First-principles data

1. LiPrW2O8 (P-1): r2SCAN shifted to the HSE06 gap refractive index at 589 nm (at 44° from a) 2.05, refractive index at 589 nm (at 22° from c) 2.09, refractive index at 589 nm (at 47° from a) 2.13
2. Li<sub>3</sub>LaSe<sub>3</sub> (lithium lanthanum selenide) (R-3, #148): r2SCAN shifted to the HSE06 gap refractive index at 589 nm (across c) 2.33, refractive index at 589 nm (along c) 2.37
3. C<sub>24</sub>H<sub>26</sub>N<sub>2</sub>O<sub>2</sub>Si<sub>2</sub> (P-1, #2): r2SCAN+rVV10 shifted to the HSE06 gap refractive index at 589 nm (at 44° from b) 1.61, refractive index at 589 nm (at 46° from a) 1.76, refractive index at 589 nm (at 30° from c) 2.35
4. Li<sub>3</sub>Y<sub>2</sub>AlS<sub>6</sub> (lithium yttrium aluminum sulfide) (C2/m, #12): r2SCAN shifted to the HSE06 gap refractive index at 589 nm (perpendicular to the ab plane) 2.35, refractive index at 589 nm (along a) 2.49, refractive index at 589 nm (along b) 2.49